First-principles data

We ran self-consistent phonons (a learned potential corrected by r2SCAN, on DFT's structure as the potential relaxed it when warm) on Ba₃AsP₂ (No. 189) (temperature: 300) and found that its lowest static frequency in the superlattice at 300 K by SCPH in a potential corrected to r2SCAN is 26 cm⁻¹, its static frequency of the softest mode that doubles the cell at 300 K by SCPH in a potential corrected to r2SCAN is 40 cm⁻¹, its static frequency of the lowest optical mode at Γ at 300 K by SCPH in a potential corrected to r2SCAN is 62 cm⁻¹, its anharmonicity σ, with zero-point motion, at 300 K by SCPH in a potential corrected to r2SCAN is 0.23, its vibrational free energy at 300 K by SCPH in a potential corrected to r2SCAN is -46.3 meV per atom and its vibrational entropy at 300 K by SCPH in a potential corrected to r2SCAN is 244.8 J/(mol K).
When Sr4PI5 (C2/m) (temperature: 300) is calculated with self-consistent phonons (a learned potential corrected by r2SCAN, on DFT's structure as the potential relaxed it when warm), the lowest static frequency in the superlattice at 300 K by SCPH in a potential corrected to r2SCAN is 10 cm⁻¹, the static frequency of the softest mode that doubles the cell at 300 K by SCPH in a potential corrected to r2SCAN is 17 cm⁻¹, the static frequency of the lowest optical mode at Γ at 300 K by SCPH in a potential corrected to r2SCAN is 30 cm⁻¹, the anharmonicity σ, with zero-point motion, at 300 K by SCPH in a potential corrected to r2SCAN is 0.25, the vibrational free energy at 300 K by SCPH in a potential corrected to r2SCAN is -71.3 meV per atom and the vibrational entropy at 300 K by SCPH in a potential corrected to r2SCAN is 484 J/(mol K).